{"compound": "RhMg₂", "space_group": "P6̄2m", "method": "r2SCAN", "interband part of Im ε(ω) at a photon energy of 0.5 eV": 22, "interband part of Im ε(ω) at a photon energy of 0.75 eV": 23, "interband part of Im ε(ω) at a photon energy of 1 eV": 24, "interband part of Im ε(ω) at a photon energy of 1.25 eV": 20, "interband part of Im ε(ω) at a photon energy of 1.5 eV": 20, "interband part of Im ε(ω) at a photon energy of 2 eV": 18}
{"compound": "trigonal SnSe₂(0001) grown on monoclinic LuNbO₄(010)", "method": "r2SCAN+rVV10", "ideal work of separation (W_sep) [J/m^2]": 0.32, "shortest interatomic distance across the interface [Å]": 3.13, "interfacial dipole [eV]": -0.26}
{"compound": "MoTlH₂Cl₈", "space_group": "P1̄", "method": "r2SCAN+U+rVV10", "shortest H–Cl bond length [Å]": 1.31, "shortest Mo–Cl bond length [Å]": 2.30, "shortest Tl–Cl bond length [Å]": 3.41}
{"compound": "FeMnLi₄O₆", "space_group": "C2", "method": "r2SCAN+U", "convex hull distance ΔE_hull [meV per atom]": 10, "crystallographic density D_x [g/cm³]": 3.87}